{"compound": "Bi₂TeS₂", "space_group": "R3̄m, no. 166", "method": "r²SCAN's bands fitted to HSE06's (with spin-orbit coupling)", "HSE06+SOC band gap of the bands used [eV]": 0.52}
{"compound": "Bi₂GeSe₄", "space_group": "R3̄m, no. 166", "method": "r²SCAN+rVV10", "energy separation between the two highest valence bands [eV]": 0.72}
{"compound": "TaRh₂Pt", "space_group": "P4/mmm, no. 123", "method": "r2SCAN meta-GGA", "shortest Rh–Pt bond length [Å]": 2.74, "shortest Ta–Rh bond length [Å]": 2.74}
{"compound": "Fe₂CoB", "space_group": "Pnma, no. 62", "method": "r2SCAN meta-GGA", "volume [Å³/atom]": 10}
{"compound": "SrNi₄Si", "space_group": "Cccm, no. 66", "method": "r2SCAN meta-GGA", "net spin moment [μB/atom]": 0.0}
{"compound": "Th₂Re₂Si₂C", "space_group": "C2/m, no. 12", "system": "p-type carriers", "method": "r²SCAN + SOC", "remark": "The undoped crystal's own electrons and holes change the coefficient by 10 μV/K or more up to 10²¹ per cm³ at 300 K, up to 10²¹ at 600 K and up to 10²¹ at 900 K, and the second set's often at heavier doping and lower temperature too. Those values, of which some even have their sign reversed, hang on the overlap, and on giving electrons and holes the same relaxation time. r2SCAN can close a real gap. HSE06 gives these bands no gap", "largest ratio of power factor to scattering time at 300 K [×10¹⁰ W/(m K² s)]": 1.7, "largest ratio of power factor to scattering time at 600 K [×10¹⁰ W/(m K² s)]": 2.6, "largest ratio of power factor to scattering time at 900 K [×10¹⁰ W/(m K² s)]": 2.7}
{"compound": "Cd₃HgTe₄", "space_group": "R3m, no. 160", "system": "+1.5% [11̄00] uniaxial strain", "method": "GGA-PBEsol", "remark": "doubtful: differences from other cells or methods may come from unequal k-meshes, smearings or other settings", "lowest Γ-point phonon frequency excluding acoustic modes (imaginary reported as negative) [1/cm]": 19.92}
{"compound": "Y4GaSbS9", "space_group": "Aea2", "method": "r2SCAN meta-GGA", "electron band mass [m_0]": 3.10}
{"compound": "molybdenum monoboride", "space_group": "P2₁/m, no. 11", "system": "spin-orbit: if heavy", "method": "isotropic Eliashberg theory in r²SCAN", "superconducting critical temperature Tc from the isotropic Eliashberg equations [K]": 13.4}
{"compound": "Sr3Mn2Sn7", "space_group": "Cmmm", "method": "r2SCAN meta-GGA", "manganese electric field gradient (Vzz) [×10²¹ V/m²]": 0.80, "Mn quadrupolar asymmetry parameter ηQ": 0.59, "Mn NQCC (absolute value) [MHz]": 6.41, "maximum manganese nuclear quadrupole resonance (NQR) frequency [MHz]": 1.82}
{"compound": "Si₃As₄", "space_group": "P4̄3m, no. 215", "system": "p-type carriers", "method": "HSE06 + SOC", "thermoelectric power (TEP) at 300 K with doping of 1e+18 per cubic centimetre [uV/K]": 628, "thermoelectric power (TEP) at 300 K with doping of 1e+19 per cubic centimetre [uV/K]": 430, "thermoelectric power (TEP) at 300 K with doping of 1e+20 per cubic centimetre [uV/K]": 235, "thermoelectric power (TEP) at 300 K with doping of 1e+21 per cubic centimetre [uV/K]": 68}
{"compound": "hexagonal Pd2Ge", "space_group": "P-62m", "system": "at 300 K", "method": "r2SCAN meta-GGA", "remark": "metallic, and in good metals electrons carry most of the heat; the lattice part leaves out scattering by electrons, so may be too high", "electronic part of the thermal conductivity at 300 K derived from the electrical resistivity via the W–F law [W m⁻¹ K⁻¹]": 44, "κph ∥ a [W m⁻¹ K⁻¹]": 1.0, "b-direction phonon thermal conductivity kph [W m⁻¹ K⁻¹]": 1.0, "κph ∥ c [W m⁻¹ K⁻¹]": 1.4}
{"compound": "NaCeBe₂H₈", "space_group": "R3̄, no. 148", "method": "r2SCAN meta-GGA", "mean atoms-in-molecules (AIM) charge on Na [e]": 0.88, "mean atoms-in-molecules (AIM) charge on Ce [e]": 1.93, "mean atoms-in-molecules (AIM) charge on Be [e]": 1.61, "mean atoms-in-molecules (AIM) charge on H [e]": -0.76}
{"compound": "HgCd₃Cl₈", "space_group": "R3̄m, no. 166", "system": "substitutional S impurity at the Cl site, 18h position, fractional coordinates 0.16, 0.84, 0.58, at the chemical potentials of the compound's decomposition products", "method": "r²SCAN+rVV10 with HSE06 band edges", "E_form at the VBM (q = +3) [eV]": -0.69, "E_form at the VBM (q = +2) [eV]": 0.28, "E_form at the VBM (q = +1) [eV]": 0.62, "E_form at the VBM (q = 0) [eV]": 1.83, "E_form at the VBM (q = -1) [eV]": 3.40}
{"compound": "Pb(SCN)Cl", "space_group": "Pnma, no. 62", "method": "r2SCAN meta-GGA", "stiffness coefficient c44 [GPa]": 16.8, "stiffness coefficient c55 [GPa]": 12.8, "stiffness coefficient c66 [GPa]": 16.9}
{"compound": "Ba₂Sr₃InGa₅", "space_group": "P6̄m2, no. 187", "method": "r2SCAN meta-GGA", "stiffness coefficient c11 [GPa]": 55.5, "stiffness coefficient c12 [GPa]": 20.3, "stiffness coefficient c13 [GPa]": 23.7, "stiffness coefficient c33 [GPa]": 56.9, "stiffness coefficient c44 [GPa]": 19.9}
{"compound": "InAl₃Ga₂N₆", "space_group": "Cm, no. 8", "system": "biaxially strained by -3% in the (001) plane", "method": "r2SCAN meta-GGA", "lowest Γ-point phonon frequency excluding acoustic modes (imaginary reported as negative) [1/cm]": 141.1, "mean electronic dielectric constant ε∞": 4.929, "isotropically averaged refractive index n(λ → ∞)": 2.220}
{"compound": "Rb₄NaCe₃S₈", "space_group": "R3̄m, no. 166", "method": "r²SCAN+rVV10", "shortest Ce–S bond length [Å]": 2.76, "shortest Na–S bond length [Å]": 2.92, "shortest Rb–S bond length [Å]": 3.25}
{"compound": "CuSbO₃F", "space_group": "P1̄, no. 2", "system": "T = 600 K", "method": "r2SCAN meta-GGA", "median group velocity of heat-carrying phonons along the direction of highest thermal conductivity [km/s]": 2.5, "median τph (heat carriers, highest-κ direction) [ps]": 5.3}
{"compound": "TiMnV₄Mo₂", "space_group": "Pmmm, no. 47", "system": "1/1 superlattice", "method": "mBEEF", "remark": "doubtful: it includes the strain energy of another functional's geometry", "formation enthalpy [eV/atom]": 0.0}
{"compound": "SrS4O13", "space_group": "C2/c", "method": "r2SCAN meta-GGA", "average phonon frequency of the Sr atoms [1/cm]": 108, "average phonon frequency of the S atoms [1/cm]": 654, "average phonon frequency of the O atoms [1/cm]": 514}
{"compound": "BaTiTeO₆", "space_group": "P3̄1c, no. 163", "system": "T = 300 K", "method": "r2SCAN meta-GGA", "ω at 50% κph accumulation [1/cm]": 58, "ω at 90% κph accumulation [1/cm]": 179}
{"compound": "PtSi on Si(110), with Bi segregated at the interface", "method": "r2SCAN meta-GGA", "interfacial energy [J/m^2]": 0.94}
{"compound": "CaY₂GeC", "space_group": "P4/mmm, no. 123", "method": "r2SCAN meta-GGA", "Y 4d orbital occupancy per atom": 1.9, "Ge 4s orbital occupancy per atom": 1.5, "occupied Ge 4s band centre relative to EF [eV]": -7.81, "Ge 4p orbital occupancy per atom": 3.6, "occupied Ge 4p band centre relative to EF [eV]": -1.63, "C 2p orbital occupancy per atom": 3.6}
{"compound": "lithium niobite", "space_group": "P6₃/mmc, no. 194", "method": "r2SCAN meta-GGA", "highest infrared-active longitudinal optical mode frequency [1/cm]": 733}
{"compound": "rhombohedral neodymium aluminium borate", "system": "T = 300 K", "method": "r2SCAN meta-GGA", "median heat-carrier MFP [nm]": 24, "median phonon group velocity (heat-carrying modes) [km/s]": 3.4, "median phonon lifetime (heat-carrying modes) [ps]": 6.4}
{"compound": "Mg₂MnIrO₆", "space_group": "R3, no. 146", "method": "r2SCAN meta-GGA", "maximum on-site magnetic moment [μ_B]": 2.68, "magnetization [T]": 0.23, "unsigned degree of spin polarisation at EF [%]": 100, "magnetic energy difference ΔE = E_other − EFM (lowest-energy other order) [meV per magnetic atom]": -39}
{"compound": "K₂Sn₂Se₅S", "space_group": "P1, no. 1", "method": "r2SCAN meta-GGA", "volumetric mass density [g/cm^3]": 3.910, "avg. NN distance rNN [Å]": 2.650, "length of lattice vector a [Å]": 6.963, "lattice constant b [Å]": 7.029, "length of lattice vector c [Å]": 8.025, "mean shortest distance from S to any other atom [Å]": 2.264}
{"compound": "Cr₅Ge₃C", "space_group": "P6₃/mcm, no. 193", "method": "r2SCAN meta-GGA", "stiffness coefficient c11 [GPa]": 189, "stiffness coefficient c12 [GPa]": 20.6, "stiffness coefficient c13 [GPa]": 14.0, "stiffness coefficient c33 [GPa]": 158, "stiffness coefficient c44 [GPa]": 60.2}
{"compound": "C₈H₂₀Ga₂O₂", "space_group": "P1̄, no. 2", "method": "r²SCAN+rVV10", "C 2p orbital occupancy per atom": 3.3, "C 2p-band center vs. VBM (occupied states) [eV]": -3.55, "O 2p orbital occupancy per atom": 4.5, "O 2p-band center vs. VBM (occupied states) [eV]": -3.94}
{"compound": "monoclinic Cu₂SiS₃", "space_group": "Cc, no. 9", "system": "+1.2% [001] uniaxial strain", "method": "r2SCAN meta-GGA", "lowest Γ-point phonon frequency excluding acoustic modes (imaginary reported as negative) [1/cm]": 71.20, "mean electronic dielectric constant ε∞": 7.974, "isotropically averaged refractive index n(λ → ∞)": 2.824}
{"compound": "C₁₀H₁₂N₄O₅S", "space_group": "P1, no. 1", "method": "r²SCAN+rVV10", "electron effective mass at 14° from the a axis [m_0]": 4.9, "electron effective mass me* at 15° to [110] [m_0]": 34}